DFT results

compound, symmetry, theory, ρ × λ (worst axis) [×10⁻¹⁶ Ω m²]
La3Pt8Al intermetallic, "R3m, #160", r2SCAN meta-GGA, 23.3